Calculated properties

- LaPdBi in Pmmn: r2SCAN+rVV10 theoretical density 9.20 g/cm^3, energy above the lowest-energy combination of other phases 65 meV atom⁻¹, cohesive energy per atom 4.77 eV atom⁻¹, DOS(EF) 0.13 per eV per atom